We ran r²SCAN+rVV10 on Mo1 Se3 (P21) and found that its unit cell volume is 1931 Å³ and its number of atoms in the cell is 80.
We ran DFT (r2SCAN) on Cu4 Ti3 (I4/mmm) and found that its unit cell volume (Z = 2) is 191.8 Å³.
We ran DFT (r2SCAN) on In1 Pt4 Sc1 (Amm2) and found that its unit cell volume is 197.0 Å³ and its number of atoms in the cell is 12.
When Mg1 O2 Zn1 (Cmmm) is calculated with DFT-PBE, the unit cell volume is 205.0 Å³ and the number of formula units Z is 4.
When Ba2 F4 O3 W1 (Cc) is calculated with DFT-PBEsol, the unit cell volume is 616.0 Å³ and the number of atoms in the cell is 40.
When Al4GaAsSb4 (Cm) is calculated with LAK, the unit cell volume is 585.7 Å³ and the number of formula units Z is 2.
We ran r²SCAN+rVV10 on As2 Cd5 Cl6 Mg1 (P-3m1) and found that its unit cell volume is 361.6 Å³ and its number of formula units Z is 1.
We ran DFT (r2SCAN) on Ag1 Te3 (P21/c) and found that its unit cell volume is 552.8 Å³, its number of atoms in the cell is 16 and its volume per atom is 34.55 Å³.
We ran HSE06+D3(BJ) on ZrTeSe (P-3m1) and found that its unit cell volume (12 atoms) is 309.3 Å³.
We ran DFT-PBEsol on SbNiF6 (R-3) and found that its unit cell volume (hexagonal axes, 24 atoms) is 360.1 Å³.
We ran optB86b-vdW on MgPb3S3Se (R3m) and found that its unit cell volume (hexagonal axes) is 593.8 Å³ and its number of atoms in the cell is 24.
We ran DFT (LDA) on Ba2 Cu1 Si1 (R3m) and found that its unit cell volume (hexagonal axes, 12 atoms) is 383.4 Å³ and its volume per atom is 31.95 Å³.